Computed values

GaSbO4 in C2/m, +1.5% shear strain between [010] and [001]
functional: PBEsol
remark: doubtful
mh* (harmonic average over directions): 6.050 m₀

trigonal InGa5P4As2 in P3m1
functional: PBEsol
min. optical phonon freq. at Γ (imag. as negative): 35.56 cm⁻¹

monoclinic CaY2HfN4 in P2/m
functional: r2SCAN
Re εr at 633 nm wavelength: 7.7
absorptive part ε2 of the complex permittivity for 633 nm light: 5.8

BaCaAu2Sn2 in P-3m1
functional: r2SCAN
Ba-site Vzz: -2.35 ×10²¹ V/m²
electric field gradient asymmetry η at the barium nucleus: 0.00
unsigned quadrupole coupling constant (QCC) of Ba: 13.4 MHz
highest-frequency Ba NQR line: 6.70 MHz
Ca-site Vzz: 1.43 ×10²¹ V/m²
electric field gradient asymmetry η at the calcium nucleus: 0.00

cubic Sc4Pd7Ge6 in Im-3m
functional: r2SCAN
unscreened plasma frequency: 2.57 eV
root-mean-square Fermi velocity: 2.72 ×10⁵ m/s
product of resistivity and mean free path: 22.2 ×10⁻¹⁶ Ω m²

CsRbZrTe3 in C2/c
functional: r2SCAN+rVV10
mean Cs Bader volume: 43.2 Å³
mean Rb Bader volume: 30.5 Å³
mean Zr Bader volume: 16.9 Å³
mean Te Bader volume: 54.1 Å³

cubic NbN(100)/Bi2Te2S(0001) stack
functional: r2SCAN+rVV10
remark: this method failed a lab check: work of separation
work of separation W_sep: 0.63 J m⁻²

tetragonal Sr2Pd3AgSn4 in P-4m2
functional: r2SCAN
absorptive part of the interband relative permittivity at 0.5 eV: 72
absorptive part of the interband relative permittivity at 0.75 eV: 35
absorptive part of the interband relative permittivity at 1 eV: 27
absorptive part of the interband relative permittivity at 1.25 eV: 23
absorptive part of the interband relative permittivity at 1.5 eV: 18
absorptive part of the interband relative permittivity at 2 eV: 8.3

triclinic C2H6N10O2 in P-1, under 6 GPa
functional: r2SCAN+D3(BJ)
calculated Eg^dir: 3.373 eV

Ni3Ge(110)/PbBrF(001) stack
functional: r2SCAN+rVV10
remark: this method failed a lab check: work of separation
work of separation W_sep: 1.23 J m⁻²

monoclinic Rb3Mg2NpSe6 in C2/m, recoil-free γ-ray resonance absorption by neptunium-237
functional: r2SCAN+rVV10
neptunium isomer shift referenced to NpAl2: -14 mm/s

TiAl(101) on BaF2(111) (fluorite structure)
functional: r2SCAN+rVV10 with HSE06 band edges
Schottky barrier to the conduction band: 2.50 eV

film of NbIr3(100) on MgSe2(100)
functional: r2SCAN+rVV10 with HSE06 band edges
remark: this method failed a lab check: a barrier's change between two metals on one substrate
Schottky barrier to the conduction band: 2.04 eV
Schottky barrier to the valence band: 0.624 eV

triclinic Sr3LaMn2W2O12 in P1
functional: r2SCAN+U and HSE06
electronic dielectric constant: 4.65
ε_ion: 21.5
n: 2.16
linear birefringence: 0.054
reflectance in the transparent region below the gap: 0.134
αel: 34.2 Å³ per formula unit

Pr2ZnSi in P4/mmm
functional: PBEsol
volume: 22 Å^3/atom

a-Ga0.9La0.1O1.5/4H-SiC insulator-semiconductor interface
functional: r2SCAN with hybrid band edges
remark: a learned potential made the glass
barrier height for holes going from 4H-SiC to Ga0.9La0.1O1.5: 2.597 eV

tetragonal Na4PaO5 in I4/m
functional: r2SCAN
Na-site Vzz: 1.10 ×10²¹ V/m²
electric field gradient asymmetry η at the sodium nucleus: 0.03
unsigned quadrupole coupling constant (QCC) of Na: 2.76 MHz
highest-frequency Na NQR line: 1.38 MHz

rhombohedral TlBe2VF8 in R-3
functional: r2SCAN+U
depth of the opposite-spin VBM below the overall VBM: 0.91 eV
spin splitting between the conduction band edges: 1.28 eV

ZnIn4 in I4/m
functional: r2SCAN
reflectivity for light of wavelength 450 nm: 92 %
reflectivity for light of wavelength 550 nm: 92 %
reflectivity for light of wavelength 633 nm: 91 %
reflectivity for light of wavelength 650 nm: 91 %

monoclinic MgTi4Se8 in C2/m
functional: r2SCAN
C11: 116 GPa
C12: 27.8 GPa
C13: 20.0 GPa
C22: 114 GPa
C23: 21.3 GPa
C33: 61.1 GPa

rhombohedral RbK2Ag3Sb2 in R-3m
functional: PBEsol
volume: 30 Å^3/atom

monoclinic Pm3OSF5 in Pm
functional: r2SCAN
remark: 4f levels left out
calculated smallest direct gap: 4.02 eV

D019 Ti3Sn, (0001)-plane biaxial strain: +1%
functional: TASK
remark: doubtful: the average over energy may be far from the value at the Fermi level itself, and can even change the other way
density of states within about 0.2 eV of the Fermi energy: 0.957 states/eV per atom

VAu2 on Ge(111)
functional: r2SCAN with HSE06 band edges
remark: this method failed its lab check
Schottky barrier to the conduction band: 0.64 eV
Schottky barrier to the valence band: 0.01 eV